Calculations on O$_4$TiV$_2$ (Fd$\bar{3}$m) with Boltzmann equation in r2SCAN+U (remark: without scattering by spins) yield a ratio of the best direction's lattice thermal conductivity to the worst's at 300 K by the Boltzmann equation in r2SCAN+U of 1.00, a lattice thermal conductivity in its worst direction at 300 K by the Boltzmann equation in r2SCAN+U of 29.85 W/(m K) and a mean lattice thermal conductivity at 300 K by the Boltzmann equation in r2SCAN+U of 29.85 W/(m K).